{"compound": "rhombohedral Hf2MnFe3", "space_group": "R-3m", "method": "r²SCAN", "magnetic moment [μB/formula unit]": 7.21}